Calculated properties

At the PBEsol+DMFT at 600 K with no U on the anions level, wolframite-type WFeO$_{4}$ (double counting: following, bands: pbesol, kelvin: 600, wavelength: 633) shows a paramagnetic band gap in the DMFT optical calculation of 1.6 eV, a DMFT reflectance at 633 nm of 21 %, a DMFT absorption coefficient at 633 nm of 2.5 per μm, a photon energy at which an insulator's DMFT absorption coefficient reaches 5 μm⁻¹ of 2.4 eV and a solar-weighted absorptance of a 200 nm layer from dynamical mean-field theory of 31 %.